vdW-DF-cx run on KH (Fm-3m) finished: volume of the unit cell (8 atoms) = 181.1 Å³
r2SCAN meta-GGA run on YbMgS2 (P4/mmm) finished: volume of the unit cell (4 atoms) = 80.08 Å³
r²SCAN+U run on MnRb2Cl2F2 (I4/mmm) finished: volume of the unit cell = 313.7 Å³, number of atoms in the cell = 14, volume per atom = 22.41 Å³
r²SCAN+rVV10 run on beta-copper(I) tetrachloroaluminate finished: volume of the unit cell = 562.6 Å³, number of formula units Z = 4, volume per atom = 23.44 Å³
HSE06 hybrid DFT run on IrBaSbO6 (P312) finished: volume of the unit cell = 139.4 Å³, number of atoms in the cell = 9
rev-vdW-DF2 run on Pb2NbTaY2 (P-4m2) finished: volume of the unit cell = 144.8 Å³, number of formula units Z = 1, volume per atom = 24.13 Å³
DFT (PBEsol) run on AlPO4 (I-4) finished: volume of the unit cell (12 atoms) = 189.2 Å³
r²SCAN+rVV10 run on C9H5CrNO4 (P2_1/c) finished: volume of the unit cell = 847.2 Å³, number of formula units Z = 4